Computed values

| formula | symmetry | case | functional | result |
|---|---|---|---|---|
| Mg₉CuO₁₀(113) | No. 12 | Mg9CuO10-terminated, with Mg9CuO10 beneath | r2SCAN | surface energy 0.98 J/m2 |
| ordered Sn₀.₅₆₂₅Si₀.₄₃₇₅ | No. 156 | (0001) plane strained biaxially by -0.75% | HSE06 | calculated band gap 0.00 eV |
| PdLi₂H₆ | No. 225 | - | r2SCAN | hole mass (harmonic mean over directions) 0.623 m_e |
| Pt₂MnTa | No. 123 | - | r2SCAN | colour CIELAB (L*) 80; colour CIELAB (a*) 1; colour CIELAB (b*) 0.00; colour CIELAB (C*) 1 |
| V₂GaTe₄ | No. 12 | - | r²SCAN+rVV10 | states at Fermi level with spin-orbit coupling 0.35 per eV per atom |
| In₅FrS₈ | No. 12 | - | r2SCAN | electrons per atom (filled shells, In 5s) 0.9; band centre from the valence band top (filled shells, In 5s) -5.48 eV; electrons per atom (filled shells, In 5p) 1.5; electrons per atom (filled shells, S 3p) 4.7; band centre from the valence band top (filled shells, S 3p) -1.79 eV |
| IrPt5Cu4 | P4/mmm | - | r2SCAN | elastic constant C33 259.0 GPa; elastic constant C44 97.45 GPa; Poisson's ratio (Hill average) 0.350; longitudinal speed of sound in a polycrystal 4.402 km/s; transverse speed of sound in a polycrystal 2.115 km/s; elastic Debye temperature 295.6 K |
| PtLi₂Na₂O₄ | No. 12 | - | r²SCAN shifted to the HSE06 gap | refractive index at long wavelengths 2.01; electronic permittivity 4.03; refractive index at 589 nm 2.08; birefringence at long wavelengths 0.187; birefringence at 589 nm 0.211; Abbe number 20 |
| SnIr₂RhMg₂Y₃ | No. 38 | - | r2SCAN | absorption of a small sphere in water (400 to 700 nm) 15 μm²/μm³; absorption of a small sphere in water (700 to 1350 nm) 5.4 μm²/μm³ |
| gamma-nickel(II) orthosilicate | - | - | r²SCAN+U | lowest optical vibration at Γ 169 cm⁻¹ |
| germanium diarsenide (GeAs₂) | No. 55 | temperature: 300 | HSE06+D3 | lattice thermal conductivity along c at 300 K by the Boltzmann equation in HSE06 23.22 W/(m K) |
| Ga₈Ir₃Dy₃ | No. 71 | - | r2SCAN | interband ε2 (3 eV) 18; interband ε2 (5 eV) 9.6 |